Simulation summary

* Ni₃Rh₂Ga₈ [Cmmm]: r2SCAN mean Bader charge (Ni) -0.45 e, mean Bader charge (Rh) -0.98 e, mean Bader charge (Ga) 0.42 e
* C15H13ClN2O3 [P-1]: r2SCAN+rVV10 mean Bader charge (C) 0.25 e, mean Bader charge (H) 0.26 e, mean Bader charge (O) -1.24 e, mean Bader charge (N) -1.32 e, mean Bader charge (Cl) -0.77 e
* Rh₃IrB₃ [R-3]: r2SCAN mean Bader charge (Rh) -0.07 e, mean Bader charge (Ir) -0.37 e, mean Bader charge (B) 0.19 e
* Y₄Si₂O₇S₃ [I4₁/amd]: r2SCAN mean Bader charge (Y) 2.20 e, mean Bader charge (Si) 3.31 e, mean Bader charge (O) -1.62 e, mean Bader charge (S) -1.36 e
* ScPdAgAu [I-4m2]: r2SCAN mean Bader charge (Sc) 1.66 e, mean Bader charge (Pd) -0.55 e, mean Bader charge (Ag) -0.27 e, mean Bader charge (Au) -0.84 e
* Mg₂Ag₇Sn₂ [C2/m]: r2SCAN mean Bader charge (Mg) 1.56 e, mean Bader charge (Ag) -0.44 e, mean Bader charge (Sn) -0.01 e
* SrCoTaO₅ [C2/c]: r2SCAN+U mean Bader charge (Sr) 1.66 e, mean Bader charge (Co) 1.67 e, mean Bader charge (Ta) 3.05 e, mean Bader charge (O) -1.28 e
* Fr₃Hg₂F₇ [I4/mmm]: r2SCAN mean Bader charge (Fr) 0.93 e, mean Bader charge (Hg) 1.29 e, mean Bader charge (F) -0.77 e
* C₄H₅LiO₂ [C2/c]: r2SCAN+rVV10 mean Bader charge (Li) 0.90 e, mean Bader charge (H) 0.04 e, mean Bader charge (C) 0.39 e, mean Bader charge (O) -1.35 e
* maricite sodium iron phosphate: r2SCAN+U mean Bader charge (Na) 0.88 e, mean Bader charge (Fe) 1.53 e, mean Bader charge (P) 3.86 e, mean Bader charge (O) -1.57 e
* V₁₂MoSi₃ [Pmmm]: r2SCAN mean Bader charge (V) 0.48 e, mean Bader charge (Mo) -1.37 e, mean Bader charge (Si) -1.46 e
* Zr2CP [R-3m]: r2SCAN mean Bader charge (Zr) 1.87 e, mean Bader charge (C) -2.11 e, mean Bader charge (P) -1.63 e
* BaCaZnSb₂ [Cmc2₁]: r2SCAN+rVV10 mean Bader charge (Ba) 1.31 e, mean Bader charge (Ca) 1.38 e, mean Bader charge (Zn) 0.17 e, mean Bader charge (Sb) -1.43 e
* YCoAl [P-62m]: r2SCAN mean Bader charge (Y) 1.51 e, mean Bader charge (Co) -2.07 e, mean Bader charge (Al) 0.56 e
* Y₁₂Fe₅C₁₅ [P-62m]: r2SCAN mean Bader charge (Y) 1.77 e, mean Bader charge (Fe) 0.27 e, mean Bader charge (C) -1.50 e
* Cd(SH)Cl [Pmn2₁]: r2SCAN mean Bader charge (Cd) 1.12 e, mean Bader charge (H) 0.05 e, mean Bader charge (S) -0.50 e, mean Bader charge (Cl) -0.67 e
* C₂₅H₃₂F₆NO₂PRu [P1]: r2SCAN+rVV10 mean Bader charge (F) -0.83 e
* ScMn₅Ga₇ [Imm2]: r2SCAN mean Bader charge (Sc) 1.54 e, mean Bader charge (Mn) 0.15 e, mean Bader charge (Ga) -0.33 e
* CaRuAl₄Si₂ [P4/mmm]: r2SCAN mean Bader charge (Ca) 1.39 e, mean Bader charge (Ru) -4.34 e, mean Bader charge (Al) 1.74 e, mean Bader charge (Si) -2.00 e
* CaLaSn₂ [Amm2]: r2SCAN mean Bader charge (Ca) 1.36 e, mean Bader charge (La) 1.31 e, mean Bader charge (Sn) -1.33 e
* BaTa₄O₁₁ [P6₃22]: r2SCAN mean Bader charge (Ba) 1.63 e, mean Bader charge (Ta) 3.05 e, mean Bader charge (O) -1.26 e
* TiTa₃Nb₆ [P2₁/m]: r2SCAN mean Bader charge (Ti) 0.87 e, mean Bader charge (Ta) -0.17 e, mean Bader charge (Nb) -0.06 e
* CsNaZn3O4 [Cm]: r2SCAN mean Bader charge (Cs) 0.79 e, mean Bader charge (Na) 0.85 e, mean Bader charge (Zn) 1.23 e, mean Bader charge (O) -1.34 e
* Tl3NbO4 [Imm2]: r2SCAN mean Bader charge (Tl) 0.73 e, mean Bader charge (Nb) 2.64 e, mean Bader charge (O) -1.21 e
* La₄Pt₂I₃ [P-3m1]: r2SCAN+rVV10 mean Bader charge (La) 1.55 e, mean Bader charge (Pt) -2.00 e, mean Bader charge (I) -0.73 e
* La₂RuIr₃Ga₄ [P-4m2]: r2SCAN mean Bader charge (La) 1.64 e, mean Bader charge (Ru) -0.68 e, mean Bader charge (Ir) -1.38 e, mean Bader charge (Ga) 0.38 e
* Y2Mg3Pd4 [P-3m1]: r2SCAN mean Bader charge (Y) 1.66 e, mean Bader charge (Mg) 1.43 e, mean Bader charge (Pd) -1.90 e
* TiFe₂Pt₉ [P4/mmm]: r2SCAN mean Bader charge (Ti) 1.70 e, mean Bader charge (Fe) 1.04 e, mean Bader charge (Pt) -0.42 e
* KMnHP₃O₁₀ [C2/c]: r2SCAN+U mean Bader charge (K) 0.92 e, mean Bader charge (Mn) 1.99 e, mean Bader charge (H) 0.68 e, mean Bader charge (P) 3.89 e, mean Bader charge (O) -1.52 e
* Ti₂Co₂Pt [Cmcm]: r2SCAN mean Bader charge (Ti) 1.41 e, mean Bader charge (Co) -0.64 e, mean Bader charge (Pt) -1.55 e
* Na₂FeTcF₈ [Cmmm]: r2SCAN+U mean Bader charge (Na) 0.91 e, mean Bader charge (Fe) 1.58 e, mean Bader charge (Tc) 2.42 e, mean Bader charge (F) -0.73 e
* NaCoNp₂S₄ [Cmcm]: r2SCAN mean Bader charge (Na) 0.90 e, mean Bader charge (Co) 0.57 e, mean Bader charge (Np) 1.81 e, mean Bader charge (S) -1.27 e